{"formula": "Ta2V3Si", "sg": "R-3m", "xc": "r2SCAN", "field gradient Vzz (Ta) [×10²¹ V/m²]": -8.22, "field gradient's asymmetry (Ta)": 0.00, "quadrupole coupling size (Ta) [MHz]": 630, "highest NQR line (Ta) [MHz]": 135, "field gradient Vzz (V) [×10²¹ V/m²]": 1.59, "field gradient's asymmetry (V)": 0.06}
{"formula": "Ho2Ni3Si5", "sg": "Ibam", "xc": "r2SCAN", "electrons per atom (filled shells, Ho 5d)": 2.5, "band centre from the Fermi level (filled shells, Ho 5d) [eV]": -3.42, "electrons per atom (filled shells, Ni 3d)": 8.9, "band centre from the Fermi level (filled shells, Ni 3d) [eV]": -2.89, "electrons per atom (filled shells, Si 3p)": 2.9, "band centre from the Fermi level (filled shells, Si 3p) [eV]": -4.37}